First-principles data

| Formula | Space group | Method | Result |
|---|---|---|---|
| NbNiPt5 | P4/mmm, no. 123 | r2SCAN | mean combined spin moment of each Ni atom and the polarization it induces 1.78 μB |
| SmMn(SeO3)2Cl | P-1 | r2SCAN+U | mean combined spin moment of each Mn atom and the polarization it induces 5 μB |
| MgMnSe2 | R-3m | r2SCAN | mean combined spin moment of each Mn atom and the polarization it induces 5 μB |
| cubic double perovskite Sr2MnWO6 | Fm-3m, no. 225 | r2SCAN+U | mean combined spin moment of each Mn atom and the polarization it induces 5 μB |
| Y3IrO7 | Cmcm, no. 63 | r2SCAN | mean combined spin moment of each Ir atom and the polarization it induces 1.9 μB |
| CrAl2 | Pnma, no. 62 | r2SCAN | mean combined spin moment of each Cr atom and the polarization it induces 2.95 μB |
| Ca2AlMoO5 | Cc, no. 9 | r2SCAN | mean combined spin moment of each Mo atom and the polarization it induces 2.7 μB |
| Ag2FeSbO6 | P2_1/c, no. 14 | r2SCAN+U | mean combined spin moment of each Ag atom and the polarization it induces 1 μB; mean combined spin moment of each Fe atom and the polarization it induces 5 μB |
| MnCr3O8 | Cmc2_1, no. 36 | r2SCAN+U | mean combined spin moment of each Mn atom and the polarization it induces 3 μB |
| CsTlCuCl4 | P2_1/m, no. 11 | r2SCAN+U+rVV10 | mean combined spin moment of each Cu atom and the polarization it induces 1 μB |
| GdScO3 | P63/mmc | r2SCAN | mean combined spin moment of each Gd atom and the polarization it induces 7 μB |